Simulation summary

the rubidium thallium manganese chloride Rb$_2$TlMn$_2$Cl$_7$ (#139) was studied in r²SCAN+U+rVV10, where its energy above the convex hull equals 8 meV atom⁻¹, its ρ$_{calc}$ equals 3.75 g/cc and its formation energy per atom including spin-orbit coupling equals -1.779 eV/atom. C22H24Cl2N2O4 (P-1) was studied in r²SCAN+rVV10, where its energy above the convex hull equals 215 meV atom⁻¹, its atomization energy per atom equals 4.84 eV/atom and its ρ$_{calc}$ equals 1.44 g/cc.